compound & space group & theory & result \\
\hline
Sc$_2$Ni$_3$Pt$_3$ & Pmmm & r2SCAN & magnetisation 0.13 T; spin polarisation at Fermi level -67 % \\
Ag$_3$Mg$_2$SbO$_6$ & C2/m & r2SCANh & volume 12.8 Å³/atom \\